We ran DFT-r2SCAN on the sodium indium oxide NaInO₂ (space group No. 166) and found that its electrons per atom (filled shells, In 5s) is 0.6, its band centre from the valence band top (filled shells, In 5s) is -4.13 eV, its electrons per atom (filled shells, In 5p) is 0.8, its band centre from the valence band top (filled shells, In 5p) is -2.44 eV, its electrons per atom (filled shells, O 2p) is 5.1 and its band centre from the valence band top (filled shells, O 2p) is -1.45 eV.
When YPdAl intermetallic (space group No. 11) is calculated with DFT-r2SCAN, the electrons per atom (filled shells, Y 4d) is 2.0, the band centre from the Fermi level (filled shells, Y 4d) is -2.35 eV, the electrons per atom (filled shells, Pd 4d) is 9.3, the band centre from the Fermi level (filled shells, Pd 4d) is -3.79 eV, the electrons per atom (filled shells, Al 3p) is 2.3 and the band centre from the Fermi level (filled shells, Al 3p) is -2.68 eV.
We ran DFT-r2SCAN on Pd3CuGa4 (space group R3) and found that its electrons per atom (filled shells, Pd 4d) is 9.3, its band centre from the Fermi level (filled shells, Pd 4d) is -3.96 eV, its electrons per atom (filled shells, Cu 3d) is 9.7, its band centre from the Fermi level (filled shells, Cu 3d) is -3.66 eV, its electrons per atom (filled shells, Ga 4s) is 1.1 and its band centre from the Fermi level (filled shells, Ga 4s) is -7.09 eV.
We ran DFT-r2SCAN on the scandium chromium aluminum carbide Sc₂CrAlC (space group No. 123) and found that its electrons per atom (filled shells, Sc 3d) is 1.8, its band centre from the Fermi level (filled shells, Sc 3d) is -2.23 eV, its electrons per atom (filled shells, Cr 3d) is 4.9, its band centre from the Fermi level (filled shells, Cr 3d) is -2.14 eV, its electrons per atom (filled shells, Al 3p) is 2.6 and its band centre from the Fermi level (filled shells, Al 3p) is -2.01 eV.
We ran DFT-r2SCAN on Ta₄AlC₂S (space group No. 187) and found that its electrons per atom (filled shells, Ta 5d) is 4.0, its band centre from the Fermi level (filled shells, Ta 5d) is -4.09 eV, its electrons per atom (filled shells, Al 3p) is 2.2, its band centre from the Fermi level (filled shells, Al 3p) is -3.44 eV, its electrons per atom (filled shells, C 2p) is 3.3 and its band centre from the Fermi level (filled shells, C 2p) is -5.57 eV.
When Th(SO₄)(TeO₃) (space group No. 14) is calculated with r2SCAN+rVV10, the electrons per atom (filled shells, Te 5p) is 1.8, the band centre from the valence band top (filled shells, Te 5p) is -3.56 eV, the electrons per atom (filled shells, S 3p) is 1.2, the band centre from the valence band top (filled shells, S 3p) is -6.22 eV, the electrons per atom (filled shells, O 2p) is 4.8 and the band centre from the valence band top (filled shells, O 2p) is -2.45 eV.
When the sodium iron oxide Na₃Fe₅O₉ (space group No. 15) is calculated with r2SCAN+U, the electrons per atom (filled shells, Fe 3d) is 5.7, the band centre from the valence band top (filled shells, Fe 3d) is -5.15 eV, the electrons per atom (filled shells, O 2p) is 5.2 and the band centre from the valence band top (filled shells, O 2p) is -2.55 eV.
When the cobalt copper germanide CoCuGe (space group No. 129) is calculated with DFT-r2SCAN, the electrons per atom (filled shells, Ge 4p) is 3.1 and the band centre from the Fermi level (filled shells, Ge 4p) is -3.78 eV.
We ran DFT-r2SCAN on Sc₃Ni₃Zn₈ intermetallic (space group No. 71) and found that its electrons per atom (filled shells, Sc 3d) is 2.1, its band centre from the Fermi level (filled shells, Sc 3d) is -1.94 eV, its electrons per atom (filled shells, Ni 3d) is 9.0, its band centre from the Fermi level (filled shells, Ni 3d) is -1.90 eV, its electrons per atom (filled shells, Zn 3d) is 10 and its band centre from the Fermi level (filled shells, Zn 3d) is -7.54 eV.
We ran DFT-r2SCAN on Sc4MgNi (space group F-43m) and found that its electrons per atom (filled shells, Sc 3d) is 1.9, its band centre from the Fermi level (filled shells, Sc 3d) is -1.15 eV, its electrons per atom (filled shells, Ni 3d) is 8.9 and its band centre from the Fermi level (filled shells, Ni 3d) is -2.25 eV.
When Ba2FeReO6 (space group I4/mmm) is calculated with r2SCAN+U, the electrons per atom (filled shells, Ba 5p) is 5.9, the band centre from the Fermi level (filled shells, Ba 5p) is -12.72 eV, the electrons per atom (filled shells, Fe 3d) is 6.1, the band centre from the Fermi level (filled shells, Fe 3d) is -4.43 eV, the electrons per atom (filled shells, Re 5d) is 4.0 and the band centre from the Fermi level (filled shells, Re 5d) is -6.14 eV.
When the lanthanum silver gallium germanide LaAg₂GaGe (space group No. 129) is calculated with DFT-r2SCAN, the electrons per atom (filled shells, Ga 4s) is 1.3, the band centre from the Fermi level (filled shells, Ga 4s) is -6.32 eV, the electrons per atom (filled shells, Ga 4p) is 2.3, the band centre from the Fermi level (filled shells, Ga 4p) is -2.74 eV, the electrons per atom (filled shells, Ge 4s) is 1.5 and the band centre from the Fermi level (filled shells, Ge 4s) is -8.62 eV.
When NaY(CN2)2 (space group Pbcn) is calculated with DFT-r2SCAN, the electrons per atom (filled shells, Y 4d) is 1.3, the band centre from the valence band top (filled shells, Y 4d) is -3.68 eV, the electrons per atom (filled shells, C 2p) is 1.9, the band centre from the valence band top (filled shells, C 2p) is -4.50 eV, the electrons per atom (filled shells, N 2p) is 4.0 and the band centre from the valence band top (filled shells, N 2p) is -2.94 eV.
We ran DFT-r2SCAN on the calcium cobalt copper germanide CaCoCuGe₂ (space group No. 119) and found that its electrons per atom (filled shells, Co 3d) is 7.9, its band centre from the Fermi level (filled shells, Co 3d) is -2.22 eV, its electrons per atom (filled shells, Cu 3d) is 9.7, its band centre from the Fermi level (filled shells, Cu 3d) is -3.64 eV, its electrons per atom (filled shells, Ge 4s) is 1.5 and its band centre from the Fermi level (filled shells, Ge 4s) is -9.05 eV.
When C₁₀H₆N₆O₃ (space group No. 2) is calculated with r2SCAN+rVV10, the electrons per atom (filled shells, N 2p) is 2.7 and the band centre from the valence band top (filled shells, N 2p) is -5.49 eV.
We ran r2SCAN+rVV10 on C12H13ClN2OS (space group P-1) and found that its electrons per atom (filled shells, C 2p) is 2.8, its band centre from the valence band top (filled shells, C 2p) is -5.11 eV, its electrons per atom (filled shells, H 1s) is 0.7, its band centre from the valence band top (filled shells, H 1s) is -5.63 eV, its electrons per atom (filled shells, O 2p) is 4.6 and its band centre from the valence band top (filled shells, O 2p) is -3.43 eV.